Task: estimate the r²SCAN with HSE06 band edges result for a Ru/c-BN(110) Schottky junction (remark: this method failed its lab check).
Answer: Schottky barrier to the conduction band 3.34 eV and Schottky barrier to the valence band 2.44 eV

Task: estimate the r²SCAN+rVV10 shifted to the HSE06 gap result for C$_{3}$H$_{9}$Cl$_{3}$GaOP in Cc.
Answer: refractive index extrapolated to infinite wavelength 1.61, ε$_{∞}$ 2.58, RI at 589 nm 1.62, long-wavelength refractive-index anisotropy 0.031, Δn(589 nm) 0.033 and Abbe value 54

Task: estimate the DFT-r2SCAN result for ScMnSi in Pnma.
Answer: shear modulus G 72 GPa and E 172 GPa

Q: What does DFT-r2SCAN give for an YIn/H-terminated diamond(111) Schottky junction?
A: The interface energy is 0.06 J/m^2.

Task: estimate the DFT-r2SCAN result for Fr$_{2}$LiRh$_{3}$F$_{12}$ in R$\bar{3}$m.
Answer: calculated energy gap 1.56 eV

Task: estimate the r²SCAN shifted to the HSE06 gap + SOC result for Ba2Sr2Bi2O in I4/mmm.
Answer: refractive index at 589 nm (E ⊥ c) 3.44 and refractive index n$_{c}$ at 589 nm 3.89

Task: estimate the r²SCAN+rVV10 result for K$_{2}$UNp$_{2}$Se$_{6}$ in C2/m.
Answer: electron density-of-states effective mass 3.6 m_e, effective density of states for electrons at T = 300 K 1.7e+20 cm⁻³, spacing of the two lowest conduction bands in the spin channel of the CBM 0.42 eV, effective mass (holes) 6.1 m_e, hole density-of-states effective mass 11 m_e and effective DOS N$_{v}$ (T = 300 K) 9e+20 cm⁻³

Q: What does G0W0+BSE give for CoAsO$_{4}$ in C2/m (at a pressure of 2 GPa)?
A: The E$_{X}$ (lowest bright state) is 2.627 eV.